yttrium nickel boride YNi₃B₂ (#191) by DFT (r2SCAN) => total magnetic moment per formula unit 0.00 μB